First-principles data

At the HSEsol level, chalcopyrite BeSiSb$_2$ shows an ε(0) of 11.8.